* Au2 C4 Cs2 N4 Pt1 [No. 2]: r2SCANh magnetic moment 0.00 μB per formula unit
* O1 Pb1 [No. 129]: DFT-HSE06 magnetic moment 0.00 μB per formula unit
* CsBiCl6 [Fm-3m]: r2SCAN+rVV10 magnetic moment 0.00 μB per formula unit
* Fe1 Mo1 O7 V1 [No. 148]: r2SCAN+U magnetic moment 0.00 μB per formula unit
* RbInCrCl6 [C2]: r2SCAN+U+rVV10 magnetic moment 0.00 μB per formula unit
* CaSF [Cmce]: DFT-r2SCAN magnetic moment 0.00 μB per formula unit
* O6 Pd2 Ti1 [No. 11]: DFT-r2SCAN magnetic moment 0.00 μB per formula unit
* Cr2 Ge1 O6 Pb1 [No. 99]: DFT-r2SCAN (remark: another spin order may be lower) magnetic moment 4.0 μB per formula unit